{"compound": "monoclinic Cu2MgS3SeSi", "space_group": "Cm", "system": "substitutional N on the S site, at (0.89, 0, 0.73), Wyckoff 2a", "method": "HSE06 hybrid DFT", "remark": "further charges may be stable", "charge-state transition level (0/-) referenced to the VBM [eV]": 0.69, "charge-state transition level (0/-) under the CBM [eV]": 2.00}
{"compound": "rhombohedral Mg3O6Te", "space_group": "R-3", "system": "Mg monovacancy", "method": "HSE06 hybrid DFT", "charge-state transition level (-/2-) referenced to the VBM [eV]": 1.75, "charge-state transition level (-/2-) under the CBM [eV]": 3.35}